Calculated properties

Compound & Theory & Work of separation W$_{sep}$ [J/m2] & d$_{min}$ (film–substrate) [Å] & Interface dipole potential step ΔV [eV] \\
\hline
zinc-blende zinc telluride (110) on top of orthorhombic potassium triselenide (100) & r²SCAN+rVV10 & 0.550 & 2.48 & 0.691 \\